According to BEEF-vdW, ScTeBr (C2/m) has a wavenumber of the lowest-lying optical phonon at the Brillouin zone centre (negative if imaginary) of 28.76 cm^-1.

According to r2SCAN+rVV10, PuLiCl6 (P-31m) has a calculated electronic band gap of 0.99 eV.